r2SCAN predicts that ScMgSn intermetallic in P63/mmc has a permittivity at 633 nm (ε1) of 2.8 and a permittivity at 633 nm (ε2) of 14.
HSE06 predicts that MgCoMn3O8 in R-3m has a calculated least direct gap of 2.35 eV.
r2SCAN gives HfPd4Al5 in P4/mmm a permittivity at 633 nm (ε1) of -5.8 and a permittivity at 633 nm (ε2) of 12.
r2SCAN+U predicts that the (111) face of rubidium potassium iron fluoride Rb2KFeF6 in Fm-3m (terminated by half a layer of K, with Rb beneath) has a moment within spheres of topmost atoms (Fe) of 4.06 μB.